Computed values

When Li₂PaF₆ (#162) is calculated with r²SCAN shifted to the HSE06 gap, the refractive index at long wavelengths is 1.51, the electronic permittivity is 2.28, the refractive index at 589 nm is 1.52, the birefringence at long wavelengths is 0.010, the birefringence at 589 nm is 0.010 and the Abbe number is 73. We ran r²SCAN+rVV10 with HSE06 band edges on Cu (001) bonded to lithium metasilicate-type Li₂SiO₃ (100) and found that its electron barrier is 3.17 eV. We ran r²SCAN+rVV10 on CS₁₄ (#166) (at 4 GPa) and found that its theoretical smallest direct gap is 2.476 eV. When Sc₃Rh₂Al (#123) is calculated with DFT-r2SCAN, the unscreened plasma energy of free electrons is 4.25 eV, the least unscreened plasma energy over polarisations is 3.47 eV, the lowest plasmon is 12.96 eV, the plasmonic quality −ε1/ε2 at 633 nm is 0.11, the sunlight absorbed by an opaque piece is 45 % and the daylight through a 10 nm film is 31 %.